formula & symmetry & method & remark & result \\
\hline
Li4CaP2 & R-3m, No. 166 & DFT (PBEsol) & - & volumetric mass density 1.904 g cm⁻³; average nearest-neighbor distance 2.545 Å; unit-cell parameter a 4.193 Å; length of lattice vector c 22.31 Å; average nearest-neighbor distance at the 10-coordinate P site 2.706 Å \\
In21.7Ga11.3Hf5.8O61.2 glass & - & r2SCAN+rVV10 & a learned potential made the glass & gravimetric density 6.943 g cm⁻³; elastic modulus 117.517 GPa; avg. CN of cations 5.472; mean nearest-neighbour bond distance 2.086 Å; formation energy -2.176 eV atom⁻¹ \\
NaScTe2 & P6_3/mmc, No. 194 & r2SCAN+rVV10 & - & volumetric mass density 4.64 g cm⁻³; cohesive energy (E_coh) 3.97 eV atom⁻¹ \\
hexagonal barium monoaluminate & P6_3, No. 173 & r2SCAN meta-GGA & - & volumetric mass density 4.07 g cm⁻³; E_hull (compound itself excluded from the hull) -23 meV per atom; cohesive energy (E_coh) 6.27 eV atom⁻¹ \\